## Mo2ZnO4 [Fd-3m]
r2SCAN+U results
mean on site force constant (Zn): 151 N/m
mean on site force constant (Mo): 360 N/m
mean on site force constant (O): 212 N/m

## 1T-SnSe2 [P-3m1], self-trapped electron
r2SCAN+rVV10 results
remark: no self-trapped carrier was found
trapping energy: 0.00 eV

## PdBaO2 [Cmcm]
r2SCAN meta-GGA results
mean Bader charge (Ba): 1.55 e
mean Bader charge (Pd): 0.74 e
mean Bader charge (O): -1.14 e

## AlIn3Sb4 [R-3m]
HSE06 hybrid DFT results
remark: doubtful: it includes the strain energy of another functional's geometry
energy of formation: 0.00 eV per atom

## GaZn3Ti4 [Pmmm]
r2SCAN meta-GGA results
mean Bader charge (Ti): 1.01 e
mean Bader charge (Zn): -0.97 e
mean Bader charge (Ga): -1.15 e

## CrMnRuSb [F-43m], neutral Cr vacancy, 32-atom cell, from the pure elements
MACE-MPA-0 (machine-learned potential) results
defect formation energy: -0.16 eV

## InPd2Sb [P-6m2]
r2SCAN meta-GGA results
width of hyperbolic range: 0.00 eV
mean interband ε2 from 800 to 2500 nm: 23

## GdPtP [P-6m2]
r2SCAN meta-GGA results
sizes of spin moments (with spin-orbit coupling, Gd): 7.06 μB
net spin moment (with spin-orbit coupling): 7.20 μB per formula unit

## NbTi2Te [P4/mmm]
r2SCAN meta-GGA results
mean Bader charge (Ti): 0.83 e
mean Bader charge (Nb): -0.43 e
mean Bader charge (Te): -1.24 e

## La5Se5S2 [C2/m]
r2SCAN+rVV10 results
bulk modulus: 65 GPa

## Tl2AgPSe4 [I-4]
r2SCAN+rVV10 results
energy above hull: 44 meV/atom
cohesive energy: 3.06 eV/atom
density: 6.44 g/cm³
formation energy with spin-orbit coupling: -0.240 eV/atom

## NpLi2K2O4 [C2/m]
r2SCAN+U results
nearest neighbours (Li–O): 1.93 Å
nearest neighbours (Np–O): 2.23 Å
nearest neighbours (K–O): 2.82 Å